Computed values

With r2SCAN, we obtain for Co2Pt4AuCu (P4mm) (+3% biaxial strain in the (110) plane) an average volume per atom of 14.4 Å3/atom.